{"formula": "CaF6Sn2", "sg": "P-1, no. 2", "case": "Sn-site Sb, crystallographic site 2i, (x, y, z) = (0.49, 0.24, 0.13)", "xc": "r2SCAN+rVV10 with HSE06 band edges", "remark": "further charges may be stable", "0–0 transition energy for hole capture starting from charge state -1 [eV]": 3.04, "Franck–Condon shift for hole capture at charge -1 [eV]": 1.13, "mean energy of the phonons coupled to hole capture by a centre of charge -1 [meV]": 32, "HR factor S, lower limit (h⁺ capture, charge state -1)": 35.5, "classical hole capture barrier (q = -1) [eV]": 0.81, "peak photon energy emitted if hole capture by the -1 charge state is radiative [eV]": 1.91}